SrNi3Ga2 (space group P6/mmm) was studied in r²SCAN, where its electron–phonon coupling constant times mean square phonon energy (r2SCAN, including any spin–orbit correction) equals 57 meV² and its r2SCAN logarithmically averaged phonon energy ħω_log, with the spin-orbit coupling correction if any equals 14.2 meV.